Simulation summary

Pt3NiSi4 (R3) by DFT (PBE) → cell volume (hexagonal axes) 347.6 Å³, number of atoms in the cell 24, volume per atom 14.48 Å³
Cs2W2O7 (Cmce) by r2SCAN+U+rVV10 → cell volume 1771 Å³, number of formula units Z 8
RuAg (R-3m) by optB86b-vdW → cell volume (hexagonal axes, 6 atoms) 90.91 Å³
MgHfIr2 (Fm-3m) by DFT (PBEsol) → cell volume 252.6 Å³, number of atoms in the cell 16, volume per atom 15.79 Å³
SbAs (R3m) by r2SCAN meta-GGA → cell volume (hexagonal axes, Z = 3) 158.9 Å³, volume per atom 26.48 Å³
MgLi2GeS4 (I-42m) by r2SCAN meta-GGA → cell volume (Z = 2) 331.5 Å³, volume per atom 20.72 Å³
half-Heusler TiNiSn by LAK → cell volume 215.6 Å³, number of atoms in the cell 12
Al2SSe2 (Imm2) by HSE06 hybrid DFT → cell volume 245.5 Å³, number of atoms in the cell 10, volume per atom 24.55 Å³
Ta3TeI3Br4 (P3m1) by r2SCAN+rVV10 → cell volume (Z = 1) 322.9 Å³
Sc3CoAl3Sn2 (P-62m) by HSE12s → cell volume 170.0 Å³, number of atoms in the cell 9, volume per atom 18.89 Å³
GdScO3 (Pnma) by MACE-MPA-0+D3(BJ) (machine-learned potential) → cell volume (20 atoms) 249.4 Å³
ScV2MoC3H (C2/m) by r2SCAN meta-GGA → cell volume 324.5 Å³, number of atoms in the cell 32
Zn4Al (R-3m) by r2SCAN meta-GGA → cell volume (hexagonal axes) 220.6 Å³, number of atoms in the cell 15
NbCrCo (Amm2) by r2SCAN meta-GGA → cell volume 320.4 Å³, number of atoms in the cell 24
Sr3Ca3Ga4As8 (C2) by r2SCAN meta-GGA → cell volume (36 atoms) 925.6 Å³, volume per atom 25.71 Å³
Li5CoH8 (Cmmm) by r2SCAN meta-GGA → cell volume (Z = 2) 232.4 Å³
LiMg6Rh2 (P42/mnm) by r2SCAN meta-GGA → cell volume (18 atoms) 308.0 Å³
NbIr4 (I4/m) by DFT-LDA → cell volume (Z = 2) 144.0 Å³
CaZrO3 (P3m1) by SevenNet-l3i5+D3(BJ) (machine-learned potential) → cell volume 63.66 Å³, number of formula units Z 1
Sc2Ni6Ge (C2/m) by r2SCAN meta-GGA → cell volume 236.7 Å³, number of formula units Z 2
Zn3As2O8 (C2/c) by DFT (PBE) → cell volume 775.9 Å³, number of atoms in the cell 52
Gd7Ti8O26 (P1) by r2SCAN+U → cell volume 534.6 Å³, number of atoms in the cell 41
chalcopyrite CdSnP2 by r2SCAN meta-GGA → cell volume 408.3 Å³, number of formula units Z 4
MgPdCu (P4mm) by r2SCAN meta-GGA → cell volume 86.52 Å³, number of formula units Z 2